Computed values

GeAs$_4$STe$_6$ [P-3m1]
functional: DFT-LDA
unit cell volume: 302.2 Å³
number of atoms in the cell: 12

Li5NCl2 [Immm]
functional: HSE06 hybrid DFT
conventional cell volume: 244.7 Å³
number of formula units Z: 2

KLiPt [P4/nmm]
functional: r2SCAN meta-GGA
volume of the unit cell: 140.1 Å³
number of atoms in the cell: 6

Hf4Sn2SiGeO16 [P-4m2]
functional: MACE-MPA-0 (machine-learned potential)
cell volume: 299.5 Å³
number of formula units Z: 1

Eu$_2$SiN$_2$O$_2$ [P-3m1]
functional: SevenNet-0 (machine-learned potential)
volume of the conventional unit cell: 115.9 Å³
number of formula units Z: 1

Cd$_4$TeSe$_3$ [P-43m]
functional: DFT (PBEsol)
unit cell volume: 237.5 Å³
number of formula units Z: 1
volume per atom: 29.68 Å³

Al$_6$AuLa$_2$Si$_4$ [R-3m]
functional: r2SCAN meta-GGA
unit cell volume (hexagonal axes): 817.0 Å³
number of formula units Z: 3

Si$_2$Te [P-1]
functional: r²SCAN+U+rVV10
volume of the conventional unit cell (6 atoms): 153.2 Å³

Ir$_6$Hf$_3$InMg$_2$ [Immm]
functional: r2SCAN meta-GGA
cell volume: 391.8 Å³
number of formula units Z: 2
volume per atom: 16.32 Å³

HfSiGeO$_6$ [P2]
functional: MACE-MPA-0 (machine-learned potential)
conventional cell volume: 164.3 Å³
number of formula units Z: 1

Pt$_2$CaGeSi [P4/nmm]
functional: r2SCAN meta-GGA
cell volume V: 180.7 Å³
number of formula units Z: 2
volume per atom: 18.07 Å³

Cs3NiSiO5 [P1]
functional: r²SCAN+U
unit cell volume: 435.0 Å³
number of atoms in the cell: 20

In$_2$Lu [P6/mmm]
functional: SevenNet-l3i5 (machine-learned potential)
unit cell volume: 73.92 Å³
number of formula units Z: 1

Ga4In3N7 [R3m]
functional: PET-OMat-S (machine-learned potential)
unit-cell volume (hexagonal axes, Z = 3): 469.6 Å³

K2HgSiSe4 [I-42m]
functional: HISS
unit cell volume: 441.4 Å³
number of atoms in the cell: 16

Pb$_6$SiO$_8$ [F-43m]
functional: r2SCAN meta-GGA
cell volume: 1207 Å³
number of formula units Z: 4